Computed values

[r²SCAN] La2Rh4AuSn3 (P-4m2): volume of the conventional unit cell = 214.6 Å³, number of atoms in the cell = 10
[LDA] NbPt (P4/mmm): volume of the conventional unit cell (Z = 1) = 31.50 Å³
[TM] costibite CoSbS (Pmn21): volume of the conventional unit cell (Z = 2) = 99.40 Å³, volume per atom = 16.57 Å³
[rVV10] MoSeTe (P3m1): volume of the conventional unit cell (3 atoms) = 71.31 Å³, volume per atom = 23.77 Å³
[LDA] Ta3Nb4W (Pmmm): volume of the conventional unit cell (8 atoms) = 135.6 Å³
[r2SCAN+rVV10] RuSi4P4 (P1): volume of the conventional unit cell (9 atoms) = 150.5 Å³
[GGA-PBE] Ca2ZrTiO6 (I4/m): volume of the conventional unit cell = 248.8 Å³, number of atoms in the cell = 20
[r2SCANh] Ag2CdGeS4 (Pmn21): volume of the conventional unit cell (16 atoms) = 367.5 Å³
[HSE06] Au5Al (P4/mmm) (remark: doubtful: it relaxed to a cell whose proportions differ from the given one's by over 8%): volume of the conventional unit cell (6 atoms) = 101.9 Å³
[GGA-PBEsol] BaLaTi2O6 (P4/mmm): volume of the conventional unit cell (Z = 1) = 122.1 Å³
[HSE06] Ba2ZnWO6 (Fm-3m): volume of the conventional unit cell (Z = 4) = 535.6 Å³
[GGA-PBEsol] LiGaC (F-43m) (remark: doubtful): volume of the conventional unit cell = 124.2 Å³, number of atoms in the cell = 12, volume per atom = 10.35 Å³
[AM05] V3Rh2Pt (P4/mmm): volume of the conventional unit cell (Z = 1) = 79.97 Å³
[MACE-MPA-0+D3(BJ) (machine-learned potential)] hexagonal CdSe: volume of the conventional unit cell = 115.9 Å³, number of formula units Z = 2
[HSE06] pyrite-type SnO2: volume of the conventional unit cell (Z = 4) = 131.6 Å³, volume per atom = 10.97 Å³
[r²SCAN] GdPt (Pnma): volume of the conventional unit cell = 180.9 Å³, number of formula units Z = 4, volume per atom = 22.61 Å³
[r2SCAN+D4] HfS2 (Fd-3m): volume of the conventional unit cell (Z = 16) = 1097 Å³, volume per atom = 22.85 Å³
[PET-OMAD-S (machine-learned potential)] In3Ga3P4As2 (Cm): volume of the conventional unit cell (Z = 2) = 566.9 Å³
[GGA-PBEsol] SrCuZn3 (Cmcm): volume of the conventional unit cell = 378.7 Å³, number of formula units Z = 4
[r²SCAN] Hf2B3C (Imm2): volume of the conventional unit cell = 114.8 Å³, number of formula units Z = 2, volume per atom = 9.563 Å³
[r²SCAN] Cs3AuSn4 (Pmmn): volume of the conventional unit cell (16 atoms) = 702.1 Å³, volume per atom = 43.88 Å³
[EAM (force field)] L11 CuPt (R-3m): volume of the conventional unit cell (hexagonal axes, 6 atoms) = 76.86 Å³
[r2SCAN+rVV10] HfTiOS (R3m): volume of the conventional unit cell (hexagonal axes) = 158.0 Å³, number of formula units Z = 3
[r²SCAN] Na3CoO3 (P-1): volume of the conventional unit cell = 189.4 Å³, number of formula units Z = 2
[MACE-MPA-0 (machine-learned potential)] TiNbRu3Al (Amm2): volume of the conventional unit cell = 177.0 Å³, number of atoms in the cell = 12
[GGA-PBEsol] GaCu2InO4 (P-3m1): volume of the conventional unit cell (8 atoms) = 100.2 Å³, volume per atom = 12.52 Å³
[r²SCAN] Zr4P4S (I4/m): volume of the conventional unit cell (18 atoms) = 360.2 Å³, volume per atom = 20.01 Å³
[r2SCAN+rVV10] K3Zn(NO3)Cl4 (Pnma): volume of the conventional unit cell (Z = 4) = 1030 Å³
[GGA-PBE] Tl3VSe4 (I-43m): volume of the conventional unit cell = 494.6 Å³, number of formula units Z = 2
[LDA] Si3GeS8 (I-42m): volume of the conventional unit cell = 477.9 Å³, number of atoms in the cell = 24
[r²SCAN] Ag2SeF6 (C2/m): volume of the conventional unit cell (18 atoms) = 262.4 Å³
[r2SCAN+rVV10] LaGe (Pnma): volume of the conventional unit cell = 213.2 Å³, number of formula units Z = 4